{"formula": "HfPbSi2CGe3", "sg": "Cm", "xc": "BEEF-vdW", "formation energy [eV per atom]": 0.33}
{"formula": "Sn5Se6", "sg": "R-3m", "xc": "SCAN+rVV10", "remark": "doubtful: it includes the strain energy of another functional's geometry", "formation energy [eV per atom]": -0.36}
{"formula": "MgSc3Pt2", "sg": "P4/mmm", "xc": "HSE06", "formation energy [eV per atom]": -0.98}
{"formula": "RbCdIrCl6", "sg": "P312", "xc": "r2SCAN+rVV10", "formation energy [eV per atom]": -1.33}
{"formula": "Ti3Sb", "sg": "Pm-3n", "xc": "r²SCAN", "formation energy [eV per atom]": -0.43}
{"formula": "MgHg2Zn2Se5", "sg": "I-4m2", "xc": "HSE06", "formation energy [eV per atom]": -0.74}
{"formula": "Sc5HfAl6", "sg": "Immm", "xc": "r²SCAN", "formation energy [eV per atom]": -0.43}
{"formula": "Cs3Ag2PuCl9", "sg": "P-3m1", "xc": "r2SCAN+rVV10", "formation energy [eV per atom]": -1.90}
{"formula": "PbLa2Br2", "sg": "P-3m1", "xc": "r2SCAN+rVV10", "formation energy [eV per atom]": -1.61}
{"formula": "La2Au5Zn5", "sg": "Pmmm", "xc": "r²SCAN", "formation energy [eV per atom]": -0.55}
{"formula": "WPd2Pt", "sg": "I4/mmm", "xc": "WC", "remark": "doubtful: it includes the strain energy of another functional's geometry", "formation energy [eV per atom]": -0.16}
{"formula": "LiAl2NbO6", "sg": "R3", "xc": "r²SCAN", "formation energy [eV per atom]": -3.03}
{"formula": "CoNi2PdAl4", "sg": "R-3m", "xc": "r²SCAN", "formation energy [eV per atom]": -0.66}
{"formula": "Sr2Pt3SnGe4", "sg": "P-4m2", "xc": "r²SCAN", "formation energy [eV per atom]": -0.71}
{"formula": "CoNiGe2Si2", "sg": "R-3m", "xc": "r²SCAN", "formation energy [eV per atom]": -0.23}
{"formula": "In7P2As4Sb", "sg": "R3m", "xc": "N12", "formation energy [eV per atom]": -0.13}
{"formula": "CaZn4Ge2", "sg": "P2/m", "xc": "r²SCAN", "formation energy [eV per atom]": -0.24}
{"formula": "Y2CuPdO6", "sg": "P21/c", "xc": "r2SCAN+U", "formation energy [eV per atom]": -2.35}
{"formula": "Sc2ZrAu4Zn2", "sg": "Amm2", "xc": "r²SCAN", "formation energy [eV per atom]": -0.65}
{"formula": "SrAgScTe3", "sg": "P21/m", "xc": "r2SCAN+rVV10", "formation energy [eV per atom]": -1.31}
{"formula": "WOCl4", "sg": "I4", "xc": "vdW-DF-cx", "formation energy [eV per atom]": -1.33, "lab value": "formation enthalpy = -671 kJ/mol (298 K)"}
{"formula": "AuSn2In", "sg": "I4/mmm", "xc": "PET-OMAD-S (machine-learned potential)", "remark": "doubtful: it relaxed to a cell whose proportions differ from the given one's by over 8%", "formation energy [eV per atom]": 0.01}
{"formula": "V0.5Nb1.5GaC", "sg": "P63/mmc", "case": "random mixed crystal", "xc": "r²SCAN", "formation energy [eV per atom]": -0.58}
{"formula": "Nb4MoSi3", "sg": "I4/mcm", "xc": "r²SCAN", "formation energy [eV per atom]": -0.67}